At the r²SCAN+rVV10 with HSE06 band edges level, tetragonal CoSn2(101)/rhombohedral MgCN2(01-12) (remark: this method failed a lab check: a barrier's change between two metals on one substrate) shows an n-type barrier height of 2.86 eV and a p-type barrier height of 2.16 eV. According to r²SCAN with HSE06 band edges, TaIr3/AlGaN2(000-1) (remark: this method failed its lab check) has an n-type barrier height of 2.96 eV and a p-type barrier height of 1.22 eV. According to r²SCAN+rVV10 with HSE06 band edges, ML WSe2 in contact with AuIn2(111) (remark: this method failed a lab check: a barrier's change between two contacts, against spectra) has an n-type barrier height of 0.76 eV and a p-type barrier height of 0.989 eV. At the r²SCAN with HSE06 band edges level, PtSn4 on β-Ga2O3(001) (remark: this method failed its lab check) shows an n-type barrier height of 1.21 eV and a p-type barrier height of 2.97 eV. According to r²SCAN with hybrid band edges, Sr0.7Sc0.3O1.15/GaN (remark: a learned potential made the glass; this method failed a lab check: barrier for electrons) has a ΔEc (Sr0.7Sc0.3O1.15 minus GaN) of 1.614 eV. At the r²SCAN with HSE06 band edges level, LaIr2/Si(001) (remark: this method failed its lab check) shows an n-type barrier height of 0.49 eV and a p-type barrier height of 0.63 eV. At the r²SCAN+rVV10 with HSE06 band edges level, cubic Laves phase ZrW2(111)/orthorhombic PdF4(100) (remark: this method failed a lab check: a barrier's change between two metals on one substrate) shows an n-type barrier height of 1.39 eV and a p-type barrier height of 1.57 eV. At the r²SCAN+rVV10 with HSE06 band edges level, ML HfSe2 in contact with RuAl(110) (remark: this method failed a lab check: a barrier's change between two contacts, against spectra) shows an n-type barrier height of 0.290 eV and a p-type barrier height of 0.846 eV. According to r²SCAN with hybrid band edges, Al2Hf2O7/InAs (remark: a learned potential made the glass; this method failed its lab check) has a ΔEc (Al2Hf2O7 minus InAs) of 3.629 eV and a ΔEv (barrier for holes from InAs into Al2Hf2O7) of 2.777 eV. According to r²SCAN+rVV10 with HSE06 band edges, ML arsenene in contact with PdTe2 (remark: this method failed a lab check: a barrier's change between two contacts, against spectra) has an n-type barrier height of 0.980 eV and a p-type barrier height of 1.13 eV. At the r²SCAN+rVV10 with HSE06 band edges level, cubic TiN(100)/cubic BN(100), coincidence cell 2 (remark: this method failed a lab check: a barrier's change between two metals on one substrate) shows an n-type barrier height of 2.41 eV and a p-type barrier height of 3.38 eV. According to r²SCAN with hybrid band edges, amorphous La0.6Al0.4O1.5 on GaN (remark: a learned potential made the glass; this method failed a lab check: barrier for electrons) has a ΔEc (La0.6Al0.4O1.5 minus GaN) of 1.794 eV. According to r²SCAN+rVV10 with HSE06 band edges, monoclinic Ir4Si5(001)/tetragonal Cu2CdSiTe4(001) (remark: this method failed a lab check: a barrier's change between two metals on one substrate) has an n-type barrier height of 0.29 eV and a p-type barrier height of 0.85 eV. According to r²SCAN+rVV10 with HSE06 band edges, B2 HoRh(110)/tetragonal Si3Ge(112) [diamond structure (110)] (remark: this method failed a lab check: a barrier's change between two metals on one substrate; 4f levels left out) has an n-type barrier height of 0.43 eV and a p-type barrier height of 0.40 eV. At the r²SCAN+rVV10 with HSE06 band edges level, cubic RhSi(110)/tetragonal SnO2(110), coincidence cell 4 (remark: this method failed a lab check: a barrier's change between two metals on one substrate) shows an n-type barrier height of -0.105 eV and a p-type barrier height of 2.96 eV. At the r²SCAN with HSE06 band edges level, ErSi/GaN(0001) (remark: this method failed its lab check; 4f levels left out) shows an n-type barrier height of 0.56 eV and a p-type barrier height of 2.59 eV.